DFT results

[r2SCAN+rVV10] LaZnInSe3 (P21/m, No. 11): electron density-of-states effective mass = 0.59 m0, 300 K effective density of conduction-band states NC = 1.1e+19 cm^-3, CB1–CB2 separation = 0.11 eV, hole effective mass mp* = 0.97 m0, density-of-states mass md* for holes = 1.8 m0, VB effective density of states at 300 K = 5.9e+19 cm^-3
[DFT-r2SCAN] Al4SiO8 (C2/m, No. 12): electron density-of-states effective mass = 0.42 m0, 300 K effective density of conduction-band states NC = 6.8e+18 cm^-3, CB1–CB2 separation = 2.05 eV, hole effective mass mp* = 5.7 m0, density-of-states mass md* for holes = 6.8 m0, VB effective density of states at 300 K = 4.5e+20 cm^-3
[r2SCAN+rVV10] Ra3ThS7 (Imm2, No. 44): electron density-of-states effective mass = 1.7 m0, 300 K effective density of conduction-band states NC = 5.8e+19 cm^-3, CB1–CB2 separation = 0.52 eV, hole effective mass mp* = 2.1 m0, density-of-states mass md* for holes = 2.4 m0, VB effective density of states at 300 K = 9.4e+19 cm^-3
[r2SCAN+U] Ba2TiMoO6 (I4/mmm): electron density-of-states effective mass = 1.6 m0, 300 K effective density of conduction-band states NC = 5e+19 cm^-3, splitting between the lowest CB and the next like-spin CB = 0.65 eV, hole effective mass mp* = 4.0 m0, density-of-states mass md* for holes = 10 m0, VB effective density of states at 300 K = 8.1e+20 cm^-3
[DFT-r2SCAN] Sr2BiOsO6 (C2/m, No. 12): electron density-of-states effective mass = 0.67 m0, 300 K effective density of conduction-band states NC = 1.4e+19 cm^-3, splitting between the lowest CB and the next like-spin CB = 0.19 eV, hole effective mass mp* = 2.7 m0, density-of-states mass md* for holes = 2.8 m0, VB effective density of states at 300 K = 1.2e+20 cm^-3
[r2SCAN+U] TlCeCr2O8 (C2/m): electron density-of-states effective mass = 2.2 m0, 300 K effective density of conduction-band states NC = 8e+19 cm^-3, splitting between the lowest CB and the next like-spin CB = 0.08 eV, exchange splitting between the conduction band minima of the two spin channels = 0.02 eV, density-of-states mass md* for holes = 29 m0, VB effective density of states at 300 K = 4e+21 cm^-3
[r2SCAN+rVV10] C18H24N4O8S2 (P-1, No. 2): electron density-of-states effective mass = 11 m0, 300 K effective density of conduction-band states NC = 9.5e+20 cm^-3, CB1–CB2 separation = 0.92 eV, hole effective mass mp* = 22 m0, density-of-states mass md* for holes = 12 m0, VB effective density of states at 300 K = 1.1e+21 cm^-3
[r2SCAN+rVV10] CsGaSbH (P3m1): electron density-of-states effective mass = 0.13 m0, 300 K effective density of conduction-band states NC = 1.2e+18 cm^-3, CB1–CB2 separation = 2.01 eV, hole effective mass mp* = 0.41 m0, density-of-states mass md* for holes = 1.4 m0, VB effective density of states at 300 K = 4e+19 cm^-3
[r2SCAN+rVV10] BaZnSnS4 (Fdd2): electron density-of-states effective mass = 0.58 m0, 300 K effective density of conduction-band states NC = 1.1e+19 cm^-3, CB1–CB2 separation = 0.03 eV, hole effective mass mp* = 1.5 m0, density-of-states mass md* for holes = 2.4 m0, VB effective density of states at 300 K = 9.3e+19 cm^-3
[r2SCAN+U] MgVP2O7 (C2, No. 5): electron density-of-states effective mass = 0.57 m0, 300 K effective density of conduction-band states NC = 1.1e+19 cm^-3, splitting between the lowest CB and the next like-spin CB = 0.33 eV, density-of-states mass md* for holes = 29 m0, VB effective density of states at 300 K = 4e+21 cm^-3, ΔE to next VB (same spin) = 0.01 eV
[DFT-r2SCAN] AgGa(SO4)2 (C2/m): electron density-of-states effective mass = 0.49 m0, 300 K effective density of conduction-band states NC = 8.6e+18 cm^-3, CB1–CB2 separation = 2.26 eV, hole effective mass mp* = 6.1 m0, density-of-states mass md* for holes = 11 m0, VB effective density of states at 300 K = 9.1e+20 cm^-3
[DFT-r2SCAN] RbPt(SO4)2 (P-1): electron density-of-states effective mass = 12 m0, 300 K effective density of conduction-band states NC = 1.1e+21 cm^-3, splitting between the lowest CB and the next like-spin CB = 2.86 eV, hole effective mass mp* = 5.0 m0, density-of-states mass md* for holes = 6.5 m0, VB effective density of states at 300 K = 4.1e+20 cm^-3
[DFT-r2SCAN] RbLaF4 (Pnma, No. 62): electron density-of-states effective mass = 36 m0, 300 K effective density of conduction-band states NC = 5.4e+21 cm^-3, CB1–CB2 separation = 0.00 eV, hole effective mass mp* = 17 m0, density-of-states mass md* for holes = 22 m0, VB effective density of states at 300 K = 2.6e+21 cm^-3
[r2SCAN+rVV10] Cs3K3HgCl8 (R-3m): electron density-of-states effective mass = 0.83 m0, 300 K effective density of conduction-band states NC = 1.9e+19 cm^-3, CB1–CB2 separation = 2.27 eV, hole effective mass mp* = 26 m0, density-of-states mass md* for holes = 20 m0, VB effective density of states at 300 K = 2.3e+21 cm^-3
[r2SCAN+rVV10] RaHfS3 (Pm-3m, No. 221): electron density-of-states effective mass = 1.1 m0, 300 K effective density of conduction-band states NC = 2.8e+19 cm^-3, CB1–CB2 separation = 0.00 eV, hole effective mass mp* = 0.92 m0, density-of-states mass md* for holes = 3.2 m0, VB effective density of states at 300 K = 1.5e+20 cm^-3
[DFT-r2SCAN] RbK3Zn2Sn2 (Pm, No. 6): electron density-of-states effective mass = 1.2 m0, 300 K effective density of conduction-band states NC = 3.1e+19 cm^-3, CB1–CB2 separation = 0.56 eV, hole effective mass mp* = 1.1 m0, density-of-states mass md* for holes = 1.2 m0, VB effective density of states at 300 K = 3.5e+19 cm^-3
[r2SCAN+rVV10] C12H16Cl2O3S (P-1, No. 2): electron density-of-states effective mass = 2.8 m0, 300 K effective density of conduction-band states NC = 1.1e+20 cm^-3, CB1–CB2 separation = 0.29 eV, hole effective mass mp* = 16 m0, density-of-states mass md* for holes = 9.2 m0, VB effective density of states at 300 K = 7e+20 cm^-3
[r2SCAN+rVV10] C4H20MnN4Te2 (C2/c, No. 15): electron density-of-states effective mass = 6.8 m0, 300 K effective density of conduction-band states NC = 4.5e+20 cm^-3, splitting between the lowest CB and the next like-spin CB = 0.00 eV, hole effective mass mp* = 6.1 m0, density-of-states mass md* for holes = 4.9 m0, VB effective density of states at 300 K = 2.7e+20 cm^-3
[r2SCAN+rVV10] C14H20CoSi2 (P21): electron density-of-states effective mass = 3.8 m0, 300 K effective density of conduction-band states NC = 1.8e+20 cm^-3, splitting between the lowest CB and the next like-spin CB = 0.00 eV, exchange splitting between the conduction band minima of the two spin channels = 0.54 eV, density-of-states mass md* for holes = 15 m0, VB effective density of states at 300 K = 1.5e+21 cm^-3
[r2SCAN+U] Sr6MgW4O18 (P1): electron density-of-states effective mass = 12 m0, 300 K effective density of conduction-band states NC = 1.1e+21 cm^-3, CB1–CB2 separation = 0.02 eV, hole effective mass mp* = 41 m0, density-of-states mass md* for holes = 17 m0, VB effective density of states at 300 K = 1.8e+21 cm^-3
[r2SCAN+rVV10] RbAgSe (P63/mmc, No. 194): electron density-of-states effective mass = 0.13 m0, 300 K effective density of conduction-band states NC = 1.1e+18 cm^-3, CB1–CB2 separation = 0.95 eV, hole effective mass mp* = 0.43 m0, density-of-states mass md* for holes = 1.1 m0, VB effective density of states at 300 K = 3.1e+19 cm^-3
[r2SCAN+rVV10] BaSeF (C2/m, No. 12): electron density-of-states effective mass = 3.5 m0, 300 K effective density of conduction-band states NC = 1.6e+20 cm^-3, CB1–CB2 separation = 2.00 eV, hole effective mass mp* = 2.6 m0, density-of-states mass md* for holes = 6.7 m0, VB effective density of states at 300 K = 4.4e+20 cm^-3
[r2SCAN+U] In2VO5 (Pna21, No. 33): electron density-of-states effective mass = 3.7 m0, 300 K effective density of conduction-band states NC = 1.8e+20 cm^-3, splitting between the lowest CB and the next like-spin CB = 0.00 eV, exchange splitting between the conduction band minima of the two spin channels = 0.14 eV, hole effective mass mp* = 5.3 m0, density-of-states mass md* for holes = 4.4 m0
[DFT-r2SCAN] CsSnF5 (P4/mmm, No. 123): electron density-of-states effective mass = 0.73 m0, 300 K effective density of conduction-band states NC = 1.5e+19 cm^-3, CB1–CB2 separation = 3.21 eV, hole effective mass mp* = 6.4 m0, density-of-states mass md* for holes = 11 m0, VB effective density of states at 300 K = 9.2e+20 cm^-3